Computed values

Cu₂GeLa₂Sn (No. 187) was studied in PET-OMAD-S (machine-learned potential), where its min. optical phonon freq. at Γ (imag. as negative) equals -48.29 cm-1.
Mn₂OsSn (No. 216) (lattice fixed to that of Mn₂FeSn) was studied in PBEsol (remark: doubtful), where its min. optical phonon freq. at Γ (imag. as negative) equals 223.6 cm-1.
MgO (No. 136) was studied in PBEsol, where its min. optical phonon freq. at Γ (imag. as negative) equals 103.2 cm-1, its Tr(κL)/3 at room temperature equals 69.37 W m⁻¹ K⁻¹, its phonon thermal conductivity κph in the plane normal to c at room temperature equals 62.40 W m⁻¹ K⁻¹, its phonon thermal conductivity along the c-axis at room temperature equals 83.31 W m⁻¹ K⁻¹ and its average lattice thermal conductivity of the isotopically pure crystal at room temperature equals 74.92 W m⁻¹ K⁻¹. In experiments on MgO (Fm-3m), the thermal conductivity is 38 W/(m K) (ceramic, 298 K). In experiments on MgO (cubic, Fm-3m), the thermal conductivity is 37.7 W/(m K) (311 K).
AsFeNb (No. 216) was studied in PBEsol, where its min. optical phonon freq. at Γ (imag. as negative) equals 233.9 cm-1, its relative permittivity εr (electronic contribution, averaged over directions) equals 22.87, its Tr(κL)/3 at room temperature equals 38.54 W m⁻¹ K⁻¹, its average lattice thermal conductivity of the isotopically pure crystal at room temperature equals 38.71 W m⁻¹ K⁻¹, its polarization-averaged long-wavelength refractive index equals 4.783 and its ne − no equals 0.000.